First-principles data

AuKO2 [C2/m, No. 12] by HSE06 → volume of the unit cell (8 atoms) 136.3 Å³
GeSnSi2O8 [Pmmm, No. 47] by PBE → volume of the unit cell 115.8 Å³, number of atoms in the cell 12